DFT results

compound  space group  method  remark  maximum eigenvalue of the G0W0 electron effective mass tensor [mₑ]
Ti₃ZnLa₂O₁₀  I4̄m2  G0W0 from r2SCAN  or more  50